DFT results

We ran r2SCAN with spin–orbit coupling on Li2SnZn [Fm-3m] (remark: The undoped crystal's own electrons and holes change the coefficient by 10 μV/K or more up to 10²¹ per cm³ at 300 K, up to 10²¹ at 600 K and up to 10²¹ at 900 K, and the second set's often at heavier doping and lower temperature too. Those values hang on the overlap, and on giving electrons and holes the same relaxation time. r2SCAN can close a real gap. HSE06 gives these bands no gap) and found that its undoped Seebeck coefficient (300 K) is 2 μV/K, its undoped Seebeck coefficient (600 K) is 5 μV/K and its undoped Seebeck coefficient (900 K) is 7 μV/K.
We ran r2SCAN with spin–orbit coupling on Rb2P3 [Fmmm] (remark: The undoped crystal's own electrons and holes change the coefficient by 10 μV/K or more up to 10¹⁸ per cm³ at 900 K, and the second set's often at heavier doping and lower temperature too. Those values hang on the gap, and on giving electrons and holes the same relaxation time. r2SCAN usually makes a gap too narrow. HSE06 gives these bands a gap of 1.35 eV) and found that its undoped Seebeck coefficient (a, 600 K) is 81 μV/K, its undoped Seebeck coefficient (a, 900 K) is 21 μV/K, its undoped Seebeck coefficient (b, 600 K) is 335 μV/K, its undoped Seebeck coefficient (b, 900 K) is 267 μV/K, its undoped Seebeck coefficient (c, 600 K) is -653 μV/K and its undoped Seebeck coefficient (c, 900 K) is -462 μV/K.
We ran r2SCAN with spin–orbit coupling on Ag2Ti4O9 [C2/m] and found that its undoped Seebeck coefficient (best conducting, 900 K) is 113 μV/K, its undoped Seebeck coefficient (second, 900 K) is 685 μV/K and its undoped Seebeck coefficient (third, 900 K) is -1367 μV/K.
We ran HSE06 with spin–orbit coupling on LaPdAs [P63/mmc] and found that its undoped Seebeck coefficient (600 K) is -2 μV/K.
When Cu2GeS2Se2Zn [Fmm2] is calculated with r2SCAN with spin–orbit coupling (remark: The undoped crystal's own electrons and holes change the coefficient by 10 μV/K or more up to 10¹⁸ per cm³ at 600 K and up to 10¹⁹ at 900 K, and the second set's often at heavier doping and lower temperature too. Those values, of which some even have their sign reversed, hang on the gap, and on giving electrons and holes the same relaxation time. r2SCAN usually makes a gap too narrow. HSE06 gives these bands a gap of 1.13 eV), the undoped Seebeck coefficient (300 K) is -386 μV/K, the undoped Seebeck coefficient (600 K) is -211 μV/K and the undoped Seebeck coefficient (900 K) is -140 μV/K.
When Nb3Ru5B2 [P4/mbm] is calculated with r2SCAN with spin–orbit coupling (remark: The undoped crystal's own electrons and holes change the coefficient by 10 μV/K or more up to 10²¹ per cm³ at 300 K, up to 10²¹ at 600 K and up to 10²¹ at 900 K, and the second set's often at heavier doping and lower temperature too. Those values hang on the overlap, and on giving electrons and holes the same relaxation time. r2SCAN can close a real gap), the undoped Seebeck coefficient (a, 300 K) is 59 μV/K, the undoped Seebeck coefficient (a, 600 K) is 84 μV/K, the undoped Seebeck coefficient (a, 900 K) is 90 μV/K, the undoped Seebeck coefficient (c, 300 K) is -2 μV/K, the undoped Seebeck coefficient (c, 600 K) is -4 μV/K and the undoped Seebeck coefficient (c, 900 K) is -9 μV/K.
We ran r2SCAN with spin–orbit coupling on TiRuGe [Ima2] (remark: The undoped crystal's own electrons and holes change the coefficient by 10 μV/K or more up to 10²¹ per cm³ at 300 K, up to 10²¹ at 600 K and up to 10²¹ at 900 K, and the second set's often at heavier doping and lower temperature too. Those values, of which some even have their sign reversed, hang on the overlap, and on giving electrons and holes the same relaxation time. HSE06 gives these bands no gap) and found that its undoped Seebeck coefficient (300 K) is 1 μV/K, its undoped Seebeck coefficient (600 K) is -3 μV/K and its undoped Seebeck coefficient (900 K) is -9 μV/K.
We ran HSE06 with spin–orbit coupling on MoN2 [P-6m2] and found that its undoped Seebeck coefficient (a, 600 K) is -55 μV/K, its undoped Seebeck coefficient (a, 900 K) is -48 μV/K, its undoped Seebeck coefficient (c, 600 K) is 787 μV/K and its undoped Seebeck coefficient (c, 900 K) is 564 μV/K.
When marcasite-type RuTe2 is calculated with r2SCAN with spin–orbit coupling (remark: The undoped crystal's own electrons and holes change the coefficient by 10 μV/K or more up to 10¹⁸ per cm³ at 600 K and up to 10¹⁹ at 900 K, and the second set's often at heavier doping and lower temperature too. Those values hang on the gap, and on giving electrons and holes the same relaxation time. r2SCAN usually makes a gap too narrow. HSE06 gives these bands a gap of 0.97 eV), the undoped Seebeck coefficient (300 K) is 322 μV/K, the undoped Seebeck coefficient (600 K) is 131 μV/K and the undoped Seebeck coefficient (900 K) is 41 μV/K.
We ran r2SCAN with spin–orbit coupling on AgBHg2Se4 [I-4] (remark: The undoped crystal's own electrons and holes change the coefficient by 10 μV/K or more up to 10¹⁸ per cm³ at 300 K, up to 10¹⁹ at 600 K and up to 10²⁰ at 900 K, and the second set's often at heavier doping and lower temperature too. Those values, of which some even have their sign reversed, hang on the gap, and on giving electrons and holes the same relaxation time. r2SCAN usually makes a gap too narrow. HSE06 gives these bands a gap of 0.59 eV) and found that its undoped Seebeck coefficient (300 K) is -146 μV/K, its undoped Seebeck coefficient (600 K) is -98 μV/K and its undoped Seebeck coefficient (900 K) is -83 μV/K.
When Cu3PSe2S2 [Pmn21] is calculated with HSE06 with spin–orbit coupling, the undoped Seebeck coefficient (a, 900 K) is 93 μV/K, the undoped Seebeck coefficient (b, 900 K) is -56 μV/K and the undoped Seebeck coefficient (c, 900 K) is -354 μV/K.
When BiInO6Sr2 [P2_1/c] is calculated with r2SCAN with spin–orbit coupling, the undoped Seebeck coefficient (900 K) is -712 μV/K.
We ran HSE06 with spin–orbit coupling on Ag2CdSiSe4 [I-42m] and found that its undoped Seebeck coefficient (900 K) is -560 μV/K.
When GaHf2Ni2Sb [I-42d] is calculated with r2SCAN with spin–orbit coupling (remark: The undoped crystal's own electrons and holes change the coefficient by 10 μV/K or more up to 10¹⁹ per cm³ at 600 K and up to 10²⁰ at 900 K, and the second set's often at heavier doping and lower temperature too. Those values, of which some even have their sign reversed, hang on the gap, and on giving electrons and holes the same relaxation time. HSE06 gives these bands a gap of 0.50 eV), the undoped Seebeck coefficient (300 K) is -239 μV/K, the undoped Seebeck coefficient (600 K) is -148 μV/K and the undoped Seebeck coefficient (900 K) is -142 μV/K.
When Hf2N4Zr [Cmcm] is calculated with HSE06 with spin–orbit coupling, the undoped Seebeck coefficient (a, 600 K) is -613 μV/K, the undoped Seebeck coefficient (a, 900 K) is -416 μV/K, the undoped Seebeck coefficient (b, 600 K) is -302 μV/K, the undoped Seebeck coefficient (b, 900 K) is -202 μV/K, the undoped Seebeck coefficient (c, 600 K) is 226 μV/K and the undoped Seebeck coefficient (c, 900 K) is 175 μV/K.
When inverse perovskite Ca3OSn is calculated with HSE06 with spin–orbit coupling, the undoped Seebeck coefficient (300 K) is -9 μV/K, the undoped Seebeck coefficient (600 K) is -1 μV/K and the undoped Seebeck coefficient (900 K) is 5 μV/K.
We ran HSE06 with spin–orbit coupling on Ca4Bi2O [I4/mmm] and found that its undoped Seebeck coefficient (a, 600 K) is -66 μV/K, its undoped Seebeck coefficient (a, 900 K) is -24 μV/K, its undoped Seebeck coefficient (c, 600 K) is 435 μV/K and its undoped Seebeck coefficient (c, 900 K) is 312 μV/K.
We ran r2SCAN with spin–orbit coupling on rock-salt InN (remark: The undoped crystal's own electrons and holes change the coefficient by 10 μV/K or more up to 10¹⁹ per cm³ at 600 K and up to 10²⁰ at 900 K, and the second set's often at heavier doping and lower temperature too. Those values, of which some even have their sign reversed, hang on the gap, and on giving electrons and holes the same relaxation time. r2SCAN usually makes a gap too narrow. HSE06 gives these bands a gap of 0.96 eV) and found that its undoped Seebeck coefficient (300 K) is -343 μV/K, its undoped Seebeck coefficient (600 K) is -112 μV/K and its undoped Seebeck coefficient (900 K) is -48 μV/K.
We ran HSE06 with spin–orbit coupling on IrScSi [Pnma] and found that its undoped Seebeck coefficient (300 K) is 11 μV/K, its undoped Seebeck coefficient (600 K) is 9 μV/K and its undoped Seebeck coefficient (900 K) is 2 μV/K.
When FeGeS [P2_1/c] is calculated with r2SCAN with spin–orbit coupling (remark: The undoped crystal's own electrons and holes change the coefficient by 10 μV/K or more up to 10¹⁹ per cm³ at 600 K and up to 10²⁰ at 900 K, and the second set's often at heavier doping and lower temperature too. Those values, of which some even have their sign reversed, hang on the gap, and on giving electrons and holes the same relaxation time. r2SCAN usually makes a gap too narrow), the undoped Seebeck coefficient (best conducting, 300 K) is -311 μV/K, the undoped Seebeck coefficient (best conducting, 600 K) is -226 μV/K, the undoped Seebeck coefficient (best conducting, 900 K) is -247 μV/K, the undoped Seebeck coefficient (second, 300 K) is -672 μV/K, the undoped Seebeck coefficient (second, 600 K) is -404 μV/K and the undoped Seebeck coefficient (second, 900 K) is -219 μV/K.
When Ga2Mg2Se5 [P-3m1] is calculated with HSE06 with spin–orbit coupling, the undoped Seebeck coefficient (900 K) is -578 μV/K.
When RbAuBr3 [C2/m] is calculated with r2SCAN with spin–orbit coupling (remark: The undoped crystal's own electrons and holes change the coefficient by 10 μV/K or more up to 10¹⁹ per cm³ at 600 K and up to 10²⁰ at 900 K, and the second set's often at heavier doping and lower temperature too. Those values, of which some even have their sign reversed, hang on the gap, and on giving electrons and holes the same relaxation time. r2SCAN usually makes a gap too narrow. HSE06 gives these bands a gap of 0.76 eV), the undoped Seebeck coefficient (third, 300 K) is 854 μV/K, the undoped Seebeck coefficient (third, 600 K) is 562 μV/K and the undoped Seebeck coefficient (third, 900 K) is 445 μV/K.
We ran HSE06 with spin–orbit coupling on C16H8Cl2Cu2N4O2 [P-1] (remark: The electrons are so heavy that they may hop rather than move in bands, which the calculation assumes) and found that its undoped Seebeck coefficient (best conducting, 600 K) is 569 μV/K, its undoped Seebeck coefficient (best conducting, 900 K) is 462 μV/K, its undoped Seebeck coefficient (second, 600 K) is -650 μV/K, its undoped Seebeck coefficient (second, 900 K) is -446 μV/K, its undoped Seebeck coefficient (third, 600 K) is 431 μV/K and its undoped Seebeck coefficient (third, 900 K) is 298 μV/K.
When AgCa2Si3 [Fmmm] is calculated with r2SCAN with spin–orbit coupling (remark: The undoped crystal's own electrons and holes change the coefficient by 10 μV/K or more up to 10²¹ per cm³ at 300 K, up to 10²¹ at 600 K and up to 10²¹ at 900 K, and the second set's often at heavier doping and lower temperature too. Those values, of which some even have their sign reversed, hang on the overlap, and on giving electrons and holes the same relaxation time. r2SCAN can close a real gap. HSE06 gives these bands no gap), the undoped Seebeck coefficient (a, 300 K) is -4 μV/K, the undoped Seebeck coefficient (a, 600 K) is -12 μV/K, the undoped Seebeck coefficient (a, 900 K) is -22 μV/K, the undoped Seebeck coefficient (b, 300 K) is 6 μV/K, the undoped Seebeck coefficient (b, 600 K) is 12 μV/K and the undoped Seebeck coefficient (b, 900 K) is 17 μV/K.